Simulation summary

BN [F-43m], +2.4% uniaxial strain along [001], other dimensions held by non-SCC DFTB (tight binding) -> calculated bandgap 8.58 eV [measured: unstrained BN (cubic (zincblende), F-43m): band gap = 6.0 eV (indirect)]
BiMg2GaO6 [R3] by r2SCAN -> formation energy from the elements -2.03 eV/atom
CuZrI6 [C2, #5] by r2SCAN+U+rVV10 -> formation energy from the elements -0.71 eV/atom
Zn2CoMn9N12 [Fmmm, #69] by r2SCAN -> calculated density 6.49 g/cm³, decomposition energy (negative if stable) 49 meV atom⁻¹, cohesive energy 4.33 eV/atom, DOS at the Fermi level 0.18 per eV per atom
Pd8Bi [I4/mmm, #139] by r2SCAN -> average interband contribution to Im(ε) in the 800–2500 nm range 58
Sr2Pd4Sn3As [P-4m2, #115], neutral tin-site vacancy (4-fold site), 30-atom cell, from the pure elements by HSE06 (remark: doubtful: it includes the strain energy of another functional's geometry) -> defect formation energy 0.58 eV
FeCo4Ni8 [C2/m, #12], at 6 GPa by HSE06 -> magnetic moment 1.30 Bohr magnetons per atom
Cd4Se3S [Pmn21] by r2SCAN -> magnetic moment 0.00 Bohr magnetons per atom
InAl3As2Sb2 [R3m, #160] by PBEsol -> lowest Γ-point phonon frequency excluding acoustic modes (imaginary reported as negative) 37.68 cm-1
a-Ti0.71Al0.2Nb0.09O1.95 by r2SCAN+rVV10 (remark: a learned potential made the glass) -> 300 K min. thermal conductivity (Cahill-Pohl) 1.3 W/(m K), Cahill-Pohl minimum thermal conductivity at high temperature 1.5 W/(m K), longitudinal sound velocity vl 6.75 km/s, vT 3.60 km/s
Te [P3121, #152], +3% shear strain between [0001] and [1-100] by PET-OMat-S (machine-learned potential) -> lowest Γ-point phonon frequency excluding acoustic modes (imaginary reported as negative) 74.20 cm-1
BiCO3 [R-3m, #166] by r2SCAN+rVV10 -> high-frequency edge of the phonon DOS 1533 cm-1, highest Γ-point LO phonon wavenumber 1528 cm-1, average phonon frequency 509 cm-1, TD derived from the average phonon frequency 976 K, width of the largest phonon bandgap 413 cm-1, zero-point vibrational energy 94.6 meV atom⁻¹
Ca2NiIrO6 [P21/c, #14] by r2SCAN+U -> electron density-of-states effective mass 8.5 mₑ, 300 K effective density of conduction-band states NC 6.3e+20 cm^-3, separation between the lowest conduction band and the next one of the same spin 0.02 eV, mh 3.5 mₑ, effective hole mass for density of states calculations 3.5 mₑ, 300 K effective density of valence-band states NV 1.6e+20 cm^-3
Y6ZnGe2S14 [P3, #143] by r2SCAN -> electric field gradient Vzz at Zn 0.73 ×10²¹ V/m², Zn-site field-gradient asymmetry parameter 0.00, Zn quadrupolar coupling magnitude 2.16 MHz, maximum zinc nuclear quadrupole resonance (NQR) frequency 0.648 MHz
WSnS3Se [Imm2, #44], (110) slab, 15.3 Å film by r2SCAN -> avg. NN distance rNN 2.420 Å, vertical distance between the film's topmost and bottommost nuclei 13.35 Å, minimum interatomic distance 2.256 Å
CsRbCdF4 [I4mm, #107] by r2SCAN -> electron effective mass in the ab plane 0.49 mₑ, electron effective mass along the c axis 0.54 mₑ